First-principles data

Q: What does MACE-MPA-0 (machine-learned potential) give for a neutral interstitial hydrogen atom (H_{i}) in Ag2BiBr6Na (No. 146) (30-atom cell, from the pure elements)?
A: The formation enthalpy is 1.16 eV.

Q: What does r2SCAN give for KPd3GeSi (P-6m2)?
A: The V/N is 18.8 Å^3/atom.

Task: estimate the PET-OMat-S (machine-learned potential) result for InNi2Sn (No. 123).
Answer: elastic stiffness coefficient c44 28.52 GPa, Voigt-Reuss-Hill Poisson ratio ν_VRH 0.399, longitudinal acoustic velocity (polycrystalline average) 3.973 km s⁻¹, speed of sound (shear waves, polycrystal) 1.631 km s⁻¹ and Debye temperature derived from elastic moduli 219.0 K

Task: estimate the r2SCAN result for Co2LaZn (No. 160).
Answer: V/N 18.9 Å^3/atom